Simulation summary

When ordered BeSiAs$_{0.5}$P$_{1.5}$ [C2] is calculated with PBEsol, on the structure from r2SCANh, of the electrons alone, at long wavelengths, the n$_{PBEsol}$ is 3.158 and the PBEsol birefringence is 0.040.